{"formula": "WCu5PtNi", "sg": "I4mm", "xc": "DFT (PBEsol)", "unit-cell volume [Å³]": 395.5, "number of formula units Z": 4}